Compound & Space group & Functional & Electronic density of states N(E$_{F}$) with SO coupling [per eV per atom] \\
\hline
PaN (protactinium nitride) & Fm$\bar{3}$m & r²SCAN & 0.56 \\